DFT results

| Compound | Symmetry | Method | Result |
|---|---|---|---|
| Mg2In | I4/mmm | DFT-PBEsol | unit cell volume (Z = 2) 135.6 Å³ |
| Ge2ZrTiO6 | Pmm2 | vdW-DF-C09 | unit cell volume 130.3 Å³; number of formula units Z 1 |
| AgCu5Sn2 | Pm | DFT (LDA) | unit cell volume (8 atoms) 113.3 Å³ |
| MoCu2 | I4/mmm | vdW-DF-C09 | unit cell volume (Z = 2) 76.19 Å³ |
| MgZn3O4 | P3m1 | MACE-MPA-0 (machine-learned potential) | unit cell volume 98.79 Å³; number of atoms in the cell 8 |
| ScAuGe | P4/nmm | DFT-PBE | unit cell volume (Z = 2) 133.0 Å³ |
| Cs2RhCl6 | I4/mmm | r2SCAN+rVV10 | unit cell volume (36 atoms) 1027 Å³ |
| Ag2HgGeTe4 | I-42m | DFT-HSE06 | unit cell volume 517.9 Å³; number of formula units Z 2 |
| NbWO5 | P-1 | DFT-r2SCAN | unit cell volume 171.9 Å³; number of atoms in the cell 14 |
| SnRu2S4 | Fd-3m | DFT-PBE | unit cell volume (56 atoms) 1105 Å³ |
| LiTiTe2 | P-3m1 | GAM | unit cell volume 101.2 Å³; number of formula units Z 1 |
| Au3Cu3Ga | P63/m | PET-OMat-S (machine-learned potential) | unit cell volume (14 atoms) 211.8 Å³ |